Calculated properties

Calculations on Cs6ReP4 (P63mc) with r2SCAN+rVV10 yield a rhenium electric field gradient (Vzz) of -1.04 ×10²¹ V/m², a η of the EFG at Re of 0.00, an absolute value of the nuclear quadrupole coupling constant of rhenium of 49.0 MHz and a highest ν_NQR(Re) of 14.7 MHz.